Computed values

formula & symmetry & method & dip position in the reflection spectrum [nm] & reflectance at the dip minimum [%] \\
\hline
LaAg$_2$Si$_2$ & I4/mmm & r2SCAN & 690 & 42 \\